Calculated properties

## hexagonal Sc2TlC [P63/mmc]
r2SCAN results
cell volume V (8 atoms): 149.2 Å³
volume per atom: 18.65 Å³

## orthorhombic Sr3Zr2SnO9 [Cmmm]
PBE results
cell volume V: 428.9 Å³
number of atoms in the cell: 30

## tetragonal HgAs2 [I4122]
r2SCAN results
cell volume V (12 atoms): 313.4 Å³
volume per atom: 26.12 Å³

## tetragonal Li4MoO5 [I4]
r2SCAN+U results
cell volume V: 177.2 Å³
number of atoms in the cell: 20
volume per atom: 8.860 Å³